According to r2SCAN, Ca2Rh2Sn in Immm has a mean net atomic charge of Ca from Bader analysis of 1.35 e, a mean net atomic charge of Rh from Bader analysis of -1.28 e and a mean net atomic charge of Sn from Bader analysis of -0.13 e.

At the r²SCAN+SOC level, CB electrons in rhombohedral Ba2CaC6O6N6 in R-3 shows a Seebeck coefficient α for a doping density of 1e+18/cm³ at 900 K of -829 μV/K, a Seebeck coefficient α for a doping density of 1e+19/cm³ at 900 K of -630 μV/K, a Seebeck coefficient α for a doping density of 1e+20/cm³ at 900 K of -432 μV/K and a Seebeck coefficient α for a doping density of 1e+21/cm³ at 900 K of -233 μV/K.